r2SCAN+rVV10 gives cubic C (111) on top of bcc W (111) (remark: this method missed its lab check) an electronic permittivity of the film along the normal of 5.88.